Calculated properties

Task: estimate the HSE06 with spin–orbit coupling result for the Ga0.6875In0.3125P/In0.4375Al0.5Ga0.0625P interface (substrate: GaAs(001)).
Answer: CBO (In0.4375Al0.5Ga0.0625P relative to Ga0.6875In0.3125P) -0.135 eV, VBO (Ga0.6875In0.3125P relative to In0.4375Al0.5Ga0.0625P) 0.340 eV, computed band gap Eg of Ga0.6875In0.3125P 1.960 eV and computed band gap Eg of In0.4375Al0.5Ga0.0625P 2.164 eV

Q: What does HSE06 with spin–orbit coupling give for the In0.0625Al0.9375As0.625Sb0.375/In0.1875Al0.3125Ga0.5As interface (substrate: InP(110))?
A: The CBO (In0.1875Al0.3125Ga0.5As relative to In0.0625Al0.9375As0.625Sb0.375) is -0.563 eV, the VBO (In0.0625Al0.9375As0.625Sb0.375 relative to In0.1875Al0.3125Ga0.5As) is 0.0156 eV, the computed band gap Eg of In0.0625Al0.9375As0.625Sb0.375 is 1.58 eV and the computed band gap Eg of In0.1875Al0.3125Ga0.5As is 1.03 eV.

Task: estimate the HSE06 with spin–orbit coupling result for the MgSe/MgS interface (substrate: Zn0.6875Cd0.3125Se(001)).
Answer: CBO (MgS relative to MgSe) 0.130 eV, VBO (MgSe relative to MgS) 0.686 eV, computed band gap Eg of MgSe 3.54 eV and computed band gap Eg of MgS 4.36 eV

Q: What does a dielectric-dependent hybrid with spin–orbit coupling give for the β-Ga1.5Al0.5O3/β-Al0.25In0.25Ga1.5O3 interface (substrate: β-Al0.25In0.25Ga1.5O3(−201))?
A: The CBO (β-Al0.25In0.25Ga1.5O3 relative to β-Ga1.5Al0.5O3) is -0.217 eV, the computed band gap Eg of β-Ga1.5Al0.5O3 is 5.219 eV and the computed band gap Eg of β-Al0.25In0.25Ga1.5O3 is 4.949 eV.

Q: What does a dielectric-dependent hybrid with spin–orbit coupling give for the SrHfO3/YInO3 interface (substrate: YInO3(001)) (remark: this method failed a lab check: barrier for electrons)?
A: The CBO (YInO3 relative to SrHfO3) is -0.855 eV.

Task: estimate the HSE06 with spin–orbit coupling result for the Ga0.375In0.625As/In0.0625Al0.5625Ga0.375As interface (substrate: In0.375Al0.625As(001)).
Answer: CBO (In0.0625Al0.5625Ga0.375As relative to Ga0.375In0.625As) 0.815 eV, VBO (Ga0.375In0.625As relative to In0.0625Al0.5625Ga0.375As) 0.282 eV, computed band gap Eg of Ga0.375In0.625As 0.557 eV and computed band gap Eg of In0.0625Al0.5625Ga0.375As 1.65 eV

Q: What does HSE06 with spin–orbit coupling give for the Ga0.0625In0.9375As/AlSb0.75As0.25 interface (substrate: In0.875Al0.125As(110))?
A: The CBO (AlSb0.75As0.25 relative to Ga0.0625In0.9375As) is 1.21 eV, the VBO (Ga0.0625In0.9375As relative to AlSb0.75As0.25) is -0.0734 eV, the computed band gap Eg of Ga0.0625In0.9375As is 0.333 eV and the computed band gap Eg of AlSb0.75As0.25 is 1.47 eV.

Q: What does HSE06 with spin–orbit coupling give for In0.6875Ga0.3125As/In0.1875Al0.8125As0.5Sb0.5 on In0.75Al0.25As(001)?
A: The CBO (In0.1875Al0.8125As0.5Sb0.5 relative to In0.6875Ga0.3125As) is 1.14 eV, the VBO (In0.6875Ga0.3125As relative to In0.1875Al0.8125As0.5Sb0.5) is 0.00906 eV, the computed band gap Eg of In0.6875Ga0.3125As is 0.405 eV and the computed band gap Eg of In0.1875Al0.8125As0.5Sb0.5 is 1.55 eV.

Task: estimate the HSE06 with spin–orbit coupling result for GaN/Al0.875Ga0.125N on GaN(0001).
Answer: CBO (Al0.875Ga0.125N relative to GaN) 1.11 eV, computed band gap Eg of GaN 3.22 eV and computed band gap Eg of Al0.875Ga0.125N 4.80 eV

Q: What does HSE06 with spin–orbit coupling give for the Ga0.5In0.5P/In0.0625Al0.875Ga0.0625P interface (substrate: GaAs(001))?
A: The CBO (In0.0625Al0.875Ga0.0625P relative to Ga0.5In0.5P) is -0.379 eV, the VBO (Ga0.5In0.5P relative to In0.0625Al0.875Ga0.0625P) is 0.346 eV, the computed band gap Eg of Ga0.5In0.5P is 1.94 eV and the computed band gap Eg of In0.0625Al0.875Ga0.0625P is 1.91 eV.

Q: What does HSE06 with spin–orbit coupling give for CdS0.8125Te0.1875/Al0.125Ga0.875As0.1875Sb0.8125 on In0.75Ga0.25As(110) (remark: this method failed a lab check: barrier for electrons)?
A: The CBO (Al0.125Ga0.875As0.1875Sb0.8125 relative to CdS0.8125Te0.1875) is 0.661 eV.

Q: What does HSE06 with spin–orbit coupling give for Zn0.6875Cd0.3125Se/Zn0.8125Cd0.1875S0.25Se0.75 on Zn0.75Cd0.25Se(001)?
A: The CBO (Zn0.8125Cd0.1875S0.25Se0.75 relative to Zn0.6875Cd0.3125Se) is 0.141 eV, the VBO (Zn0.6875Cd0.3125Se relative to Zn0.8125Cd0.1875S0.25Se0.75) is 0.0879 eV, the computed band gap Eg of Zn0.6875Cd0.3125Se is 1.91 eV and the computed band gap Eg of Zn0.8125Cd0.1875S0.25Se0.75 is 2.14 eV.